First-principles data

crystal & symmetry & theory & result \\
\hline
NiCuAl & P3m1 & PET-OMat-S (machine-learned potential) & unit cell volume 37.33 Å³; number of atoms in the cell 3 \\
Sc2WN4 & Cm & DFT-r2SCAN & unit-cell volume 189.4 Å³; number of atoms in the cell 14 \\
CdZnS₂ & P6₃mc & Stillinger-Weber (force field) & volume of the conventional unit cell 177.2 Å³; number of atoms in the cell 8; volume per atom 22.16 Å³ \\
YNb3Fe8 & P3m1 & DFT-r2SCAN & unit cell volume (12 atoms) 173.4 Å³; volume per atom 14.45 Å³ \\
Sr₅CdO₆ & C2/m & DFT-r2SCAN & unit cell volume (24 atoms) 394.0 Å³; volume per atom 16.42 Å³ \\
Sc3PtAu2 & P4/mmm & DFT (LDA) & cell volume (Z = 1) 107.3 Å³; volume per atom 17.89 Å³ \\
cubic barium stannate & Pm-3m & PW91 & volume of the unit cell (Z = 1) 72.87 Å³; volume per atom 14.57 Å³ \\
K₂ReO₃ & P6₃/mcm & DFT-r2SCAN & cell volume 430.3 Å³; number of atoms in the cell 24 \\
Ca7CuZn8O16 & P21 & r2SCANh & cell volume V 743.0 Å³; number of atoms in the cell 64 \\
ZnCd3Ge2Pb2As8 & C2 & DFT-r2SCAN & unit cell volume 858.2 Å³; number of formula units Z 2 \\
CdBeSSe & Cm & PET-OMat-S (machine-learned potential) & volume of the unit cell 340.7 Å³; number of formula units Z 4; volume per atom 21.29 Å³ \\
ZnCdP4 & Pc & DFT-PBEsol & unit cell volume 251.8 Å³; number of formula units Z 2 \\
Au₃Cd₂ & I4/mmm & DFT-r2SCAN & volume of the conventional unit cell (Z = 2) 185.3 Å³ \\
Mg₂SSe & Ima2 & DFT-PBE & unit cell volume (32 atoms) 797.1 Å³; volume per atom 24.91 Å³ \\
AgNiO₂ (silver nickelate) & P2₁/c & r2SCAN+U & volume of the unit cell 91.52 Å³; number of formula units Z 2 \\
YLaAl₂O₆ & R3 & DFT-r2SCAN & unit cell volume (hexagonal axes, Z = 3) 352.8 Å³ \\